PET-OMAD-S (machine-learned potential) gives InRhPdZn [F-43m] a unit cell volume of 240.4 Å³ and a number of formula units Z of 4.
GGA-PBE gives ZrNbVB6 [P6mm, No. 183] a unit cell volume of 81.99 Å³ and a number of atoms in the cell of 9.
MACE-MPA-0 (machine-learned potential) predicts that HfC [Immm, No. 71] has a unit cell volume (Z = 2) of 50.29 Å³.
GGA-PBE predicts that TiMoN2 [P6_3/mmc, No. 194] has a unit cell volume (8 atoms) of 79.26 Å³ and a volume per atom of 9.907 Å³.